{"compound": "monoclinic arsenic telluride", "method": "optB86b-vdW", "isotropic Poisson's ratio": 0.217, "stiffness matrix element C11 [GPa]": 47.8, "stiffness matrix element C12 [GPa]": 9.8, "stiffness matrix element C13 [GPa]": 11.7}